DFT results

Calculations on SrSnOTe (space group Pbcm) with r²SCAN+rVV10 yield a unit cell volume of 441.1 Å³ and a number of atoms in the cell of 16. Calculations on ZrTaSiSn (space group P3m1) with OFR2 yield a unit cell volume (Z = 4) of 323.5 Å³.